GaAlPN (Pmm2)
functional: r2SCAN
lowest zone-centre optic mode frequency (negative when imaginary): 151.7 1/cm
α_V/3 (300 K): 4.942 ppm/°C
heat-capacity-weighted average of the mode Grüneisen parameters at room temperature: 0.878
heat capacity C_p at room temperature: 78.04 J/(mol K)
S(298.15 K): 74.24 J/(mol K)

HfTiO4 (I41/amd)
functional: PBEsol
lowest zone-centre optic mode frequency (negative when imaginary): 106.4 1/cm
α_V/3 (300 K): 3.178 ppm/°C
heat-capacity-weighted average of the mode Grüneisen parameters at room temperature: 0.767
heat capacity C_p at room temperature: 113.04 J/(mol K)
S(298.15 K): 122.04 J/(mol K)

B2PBi (R3m)
functional: r2SCAN
lowest zone-centre optic mode frequency (negative when imaginary): 131.7 1/cm
α_V/3 (300 K): 5.433 ppm/°C
α_⊥c(300 K): 5.834 ppm/°C
c-axis coefficient of thermal expansion (CTE) at room temperature: 4.633 ppm/°C
heat-capacity-weighted average of the mode Grüneisen parameters at room temperature: 0.977
heat capacity C_p at room temperature: 72.08 J/(mol K)

ScNi2P2 (P-3m1)
functional: r2SCAN
lowest zone-centre optic mode frequency (negative when imaginary): 144.6 1/cm
α_V/3 (300 K): 10.56 ppm/°C
heat-capacity-weighted average of the mode Grüneisen parameters at room temperature: 1.713
heat capacity C_p at room temperature: 114.10 J/(mol K)
S(298.15 K): 127.20 J/(mol K)